Computed values

Task: estimate the r²SCAN result for MgInAlS4 (space group No. 82).
Answer: position of the strongest Raman peak 200 cm-1, percentage contribution of the strongest mode to the total integrated Raman intensity 45, scattering efficiency of the strongest Raman-active phonon 640 ×10⁻⁹ per cm per sr, sum of the scattering efficiencies of all Raman lines 1400 ×10⁻⁹ per cm per sr and mean ε∞ 4.47

Q: What does PBEsol give for the (010) face of ScNb2O6 (space group No. 14) (7.1-Å-thick slab)?
A: The E_surf is 1.0 J m⁻².

Q: What does HSEsol give for Hf6CdBi2 (space group P-62m)?
A: The electronic density of states near the Fermi level (within about 0.2 eV) is 0.392 states/eV per atom.

Q: What does r2SCAN+rVV10 give for glassy Ta2O5-SiO2 (molar ratio 90.5:9.5) (remark: a learned potential made the glass)?
A: The harmonic specific heat at 500 K is 0.355 J/g·K and the harmonic specific heat at 600 K is 0.369 J/g·K.

Q: What does r2SCAN+U+rVV10 give for Tl2LaMnBr8 (space group No. 2)?
A: The zz component of the Mn electric-field-gradient tensor in its principal axis system is -1.93 ×10²¹ V/m², the ηQ(Mn) is 0.16, the size of the Mn NMR quadrupolar coupling CQ is 15.4 MHz and the highest pure quadrupole resonance frequency of manganese is 4.60 MHz.

Q: What does BEEF-vdW give for Pb2SnSSe2 (space group P-3m1) (+1% biaxial strain in the (10-10) plane)?
A: The energy relative to the unstrained structure is 1.395 meV/atom and the average in-plane stress (tensile positive) is 0.776 GPa.

Task: estimate the MS2 result for GePb8C (space group No. 160).
Answer: electronic density of states near the Fermi level (within about 0.2 eV) 0.347 states/eV per atom

Task: estimate the r²SCAN result for V12NiAl3 (space group Pmmm).
Answer: mass density 5.84 g/cm³

Q: What does r²SCAN give for Ca2Pd5Zn4 (space group No. 69)?
A: The Fermi-level density of states is 0.36 per eV per atom.

Q: What does HISS give for Ti substituting for La (TiLa) in LaCN2F (space group No. 63) (1-in-6 replacement)?
A: The calculated largest Eg near the Fermi energy is 3.900 eV, the calculated gap between the highest occupied and lowest unoccupied levels is 3.900 eV, the total spin moment per cell is 1 μB and the maximum local spin moment is 0.840 μB.

Q: What does r²SCAN give for Y4Fe4Ga (space group No. 12)?
A: The plasma energy ħω_p is 1.58 eV, the rms band velocity at the Fermi level is 1.71 ×10⁵ m/s, the resistivity–mean free path product (ρλ) is 36.2 ×10⁻¹⁶ Ω m², the minimum plasma energy ħω_p is 1.45 eV, the maximum Drude plasma frequency is 1.64 eV and the best-axis ρλ is 32.6 ×10⁻¹⁶ Ω m².

Task: estimate the r²SCAN result for Th3VN6 (space group No. 36).
Answer: electronic density of states N(EF) with SO coupling 0.38 per eV per atom